{"formula": "Co₃Mn", "sg": "P6̄m2", "xc": "MEAM (force field)", "volume of the conventional unit cell (Z = 1) [Å³]": 45.07}
{"formula": "cubic tantalum carbide", "xc": "DFT-PBEsol", "volume of the conventional unit cell (Z = 4) [Å³]": 87.57, "volume per atom [Å³]": 10.95}